First-principles data

r2SCAN gives orthorhombic CdZnTe₂ in #25 (biaxially strained by +1% in the (001) plane) a lowest q = 0 optical phonon frequency ν_opt (minus sign if imaginary) of 28.67 cm-1.
PET-OMAD-S (machine-learned potential) gives tetragonal AgZn₅ in #123 a lowest q = 0 optical phonon frequency ν_opt (minus sign if imaginary) of 51.59 cm-1.
PET-OMAD-S (machine-learned potential) predicts that tetragonal CaLiSb in #139 has a lowest q = 0 optical phonon frequency ν_opt (minus sign if imaginary) of 62.77 cm-1.
PBEsol gives Zr5Co in P4/mmm (+3% shear strain between [100] and [001]) a lowest q = 0 optical phonon frequency ν_opt (minus sign if imaginary) of 59.71 cm-1.
r2SCAN predicts that tetragonal Zr₂Ti₂AsSb in #107 has a lowest q = 0 optical phonon frequency ν_opt (minus sign if imaginary) of 98.57 cm-1.
r2SCAN gives tetragonal Sr₂SeF₂ in #139 a lowest q = 0 optical phonon frequency ν_opt (minus sign if imaginary) of 91.25 cm-1, a direction-averaged optical dielectric constant of 3.669, a long-wavelength index of refraction (isotropic average) of 1.915 and a birefringence Δn (n_e − n_o) of -0.164.
r2SCAN predicts that tetragonal SnSi₉ in #82 (at the lattice parameters of GeSi₉) has a lowest q = 0 optical phonon frequency ν_opt (minus sign if imaginary) of 130.1 cm-1.
GFN1-xTB (tight binding) predicts that orthorhombic In₄GaP₄Sb in #44 (at a pressure of 1.5 GPa) has a lowest q = 0 optical phonon frequency ν_opt (minus sign if imaginary) of -29.25 cm-1.
r2SCAN predicts that trigonal In₅AlAs₂Sb₄ in #156 has a lowest q = 0 optical phonon frequency ν_opt (minus sign if imaginary) of 25.45 cm-1.
PBEsol predicts that triclinic Li₂Sr₂BrCl₅ in #1 has a lowest q = 0 optical phonon frequency ν_opt (minus sign if imaginary) of 69.58 cm-1, a direction-averaged optical dielectric constant of 3.025 and a long-wavelength index of refraction (isotropic average) of 1.739.
rVV10 predicts that Sn3Ge3Se2Te4 in Cm (at 1.5 GPa) has a lowest q = 0 optical phonon frequency ν_opt (minus sign if imaginary) of 41.51 cm-1.
r2SCAN gives orthorhombic SnGe in #53 (ε = +2% along [010], all other strain components zero) a lowest q = 0 optical phonon frequency ν_opt (minus sign if imaginary) of 40.40 cm-1.
SevenNet-0 (machine-learned potential) predicts that Pt4Pd3Al in I4/mmm has a lowest q = 0 optical phonon frequency ν_opt (minus sign if imaginary) of 54.64 cm-1.
SevenNet-0 (machine-learned potential) predicts that cubic VFeCoGa in #216 (biaxially strained by -1.6% in the (001) plane) has a lowest q = 0 optical phonon frequency ν_opt (minus sign if imaginary) of 44.93 cm-1.
PBEsol gives Mg2ZnO3 in I4/mmm a lowest q = 0 optical phonon frequency ν_opt (minus sign if imaginary) of 159.7 cm-1, an orientation-averaged phonon thermal conductivity at 300 K of 18.50 W/m·K, a lattice thermal conductivity perpendicular to the c axis at 300 K of 21.05 W/m·K and an average κ_L at 300 K (isotopically pure) of 19.07 W/m·K.
MACE-MPA-0 (machine-learned potential) predicts that Ga4AsSb3 in R3m has a lowest q = 0 optical phonon frequency ν_opt (minus sign if imaginary) of 37.09 cm-1.
PBEsol gives hexagonal Cd₂MnS₃ in #186 (biaxially strained by +3% in the (112̄0) plane, cell otherwise fixed) (remark: not the ground state) a lowest q = 0 optical phonon frequency ν_opt (minus sign if imaginary) of 27.46 cm-1.
PET-MAD-S 1.6 (machine-learned potential) gives hexagonal HfPd₂Al in #194 a lowest q = 0 optical phonon frequency ν_opt (minus sign if imaginary) of 80.51 cm-1.
r2SCAN predicts that monoclinic GaAl₆Sb₃As₄ in #12 has a lowest q = 0 optical phonon frequency ν_opt (minus sign if imaginary) of 38.37 cm-1.
vdW-DF3-opt1 gives monoclinic CH₂As₄ in #6 a lowest q = 0 optical phonon frequency ν_opt (minus sign if imaginary) of 26.48 cm-1.
r2SCAN predicts that hexagonal YCu in #194 (at the lattice parameters of YPt) (remark: doubtful) has a lowest q = 0 optical phonon frequency ν_opt (minus sign if imaginary) of 86.11 cm-1.
optB88-vdW gives cubic zirconium trialuminide (at the lattice parameters of ZrPt₃) a lowest q = 0 optical phonon frequency ν_opt (minus sign if imaginary) of 204.6 cm-1.
PBEsol predicts that tetragonal In₅PAs₄ in #119 (biaxially strained by -1.2% in the (001) plane) has a lowest q = 0 optical phonon frequency ν_opt (minus sign if imaginary) of 41.80 cm-1.
r2SCAN gives cubic Be₃HgTe₄ in #215 (biaxially strained by -3% in the (110) plane) a lowest q = 0 optical phonon frequency ν_opt (minus sign if imaginary) of 50.30 cm-1.
PET-OMat-S (machine-learned potential) gives orthorhombic TaNiAl in #74 a lowest q = 0 optical phonon frequency ν_opt (minus sign if imaginary) of 72.12 cm-1.
PBEsol predicts that tetragonal RhCo₃Al₄ in #123 has a lowest q = 0 optical phonon frequency ν_opt (minus sign if imaginary) of 117.3 cm-1.
PET-OMat-S (machine-learned potential) predicts that NbW2 in C2/m has a lowest q = 0 optical phonon frequency ν_opt (minus sign if imaginary) of 144.3 cm-1.
r2SCAN predicts that Ag2Zn2AlGaTe6 in P1 (at 6 GPa) has a lowest q = 0 optical phonon frequency ν_opt (minus sign if imaginary) of 18.33 cm-1.
MACE-MPA-0 (machine-learned potential) gives tetragonal SrGaScS₄ in #125 a lowest q = 0 optical phonon frequency ν_opt (minus sign if imaginary) of 34.44 cm-1.
r2SCAN predicts that CsRbBi2F8 in C2 has a lowest q = 0 optical phonon frequency ν_opt (minus sign if imaginary) of -53.53 cm-1, a direction-averaged optical dielectric constant of 2.612 and a long-wavelength index of refraction (isotropic average) of 1.616.
PET-OMat-S (machine-learned potential) predicts that hexagonal Sc₂SbBi in #194 (at a pressure of 1 GPa) has a lowest q = 0 optical phonon frequency ν_opt (minus sign if imaginary) of 54.14 cm-1.
r2SCAN gives monoclinic CsRbGe₂F₆ in #6 a lowest q = 0 optical phonon frequency ν_opt (minus sign if imaginary) of 39.64 cm-1.